{"formula": "Y2Pt2In", "sg": "P4/mbm", "xc": "PBEsol", "unit cell volume [Å³]": 213.7, "number of formula units Z": 2}
{"formula": "VCo2Ge", "sg": "Fm-3m", "xc": "PBE", "unit cell volume [Å³]": 192.1, "number of formula units Z": 4}